Computed values

* hexagonal AgY (#194): DFT-PBEsol c33 76.18 GPa, c44 32.53 GPa, Poisson's ratio (Hill) 0.437
* TaNbGe (Fmmm): DFT-r2SCAN smallest germanium–germanium separation d_min 2.64 angstrom, Ta–Ge nearest-neighbor distance 2.67 angstrom, Nb–Ge nearest-neighbor distance 2.68 angstrom